Simulation summary

Crystal  Space group  System  Theory  Remark  Result
(100)-oriented Ge1 Hf2 surface  No. 140  terminated by Hf over Ge  r²SCAN  -  work function φ 3.01 eV
Ba1 Br1 Se1 Tl1  No. 166  -  r2SCAN+rVV10  -  energy above hull (E<sub>hull</sub>) 86 meV atom⁻¹; energy of cohesion 3.82 eV/atom; mass density 5.66 g/cm3; formation energy per atom including spin-orbit coupling -1.604 eV/atom
As2 Bi1 Te3 Y6  No. 12  -  r2SCAN+rVV10  -  real part of the dielectric constant at a wavelength of 633 nm 5.7; optical dielectric constant (imaginary part, 633 nm) 5.4
Lu2 O9 Sm4  No. 12  -  r2SCANh  4f moments left out  magnetic moment 0.00 Bohr magnetons per atom
LiAsF<sub>6</sub>·3H<sub>2</sub>O  No. 186  n-type conduction  HSE06 + spin-orbit coupling  -  peak τ-scaled power factor σS²/τ at room temperature 3.8 ×10¹⁰ W/(m K² s); peak τ-scaled power factor σS²/τ at 600 K 9.9 ×10¹⁰ W/(m K² s); peak τ-scaled power factor σS²/τ at 900 K 15 ×10¹⁰ W/(m K² s)
Ge4 Ir3 La2 Ti1  No. 115  -  r²SCAN  -  electric field gradient V<sub>zz</sub> at La 4.02 ×10²¹ V/m²; asymmetry parameter η of the La EFG tensor 0.13; modulus of the lanthanum nuclear quadrupole coupling e²Qq/h 20.0 MHz; La NQR frequency ν<sub>NQR</sub> (highest line) 4.28 MHz; electric field gradient V<sub>zz</sub> at Ti 1.81 ×10²¹ V/m²; asymmetry parameter η of the Ti EFG tensor 0.00
C<sub>15</sub>H<sub>11</sub>CuN<sub>11</sub>  No. 2  -  r2SCAN+rVV10  -  magnetic moment 0.03 Bohr magnetons per atom
Ga1 Mg2 Sr2  No. 15  -  r²SCAN  -  G 16.3 GPa; tensile modulus 40.8 GPa; Poisson's ratio 0.25; mass density 3.15 g/cm3; bulk modulus of elasticity 27.6 GPa; universal anisotropy index A^U 0.70
B1 Cs1 O3 Rb2  No. 59  -  HSE06  -  calculated E<sub>g</sub>^dir 4.03 eV; calculated E<sub>gap</sub> with SO coupling 3.98 eV
Al2 Au4 Y3  No. 12  -  r²SCAN  -  L* value 79; color coordinate a* 1; b* (CIELAB color) 10; chroma C* 10
GeSiON2  P21  at 300 K  r²SCAN  -  phonon thermal conductivity in the a direction inside one 100 nm grain 16 W m⁻¹ K⁻¹; lattice thermal conductivity along the b axis within a single 100 nm grain 16 W m⁻¹ K⁻¹; lattice contribution to the thermal conductivity along c within one grain of size 100 nm 16 W m⁻¹ K⁻¹
Al1 N4 Sc3  No. 221  at 20 GPa  LDA  doubtful: the gap is so narrow that the bands may be crossed or inverted  calculated E<sub>g</sub>^dir 0.118 eV